[r2SCAN-L] HfVAl6 [P4/mmm, no. 123]: conventional cell volume = 124.9 Å³, number of atoms in the cell = 8
[HSE06] BaRu2O6 [P-31m, no. 162]: volume of the conventional unit cell (9 atoms) = 133.5 Å³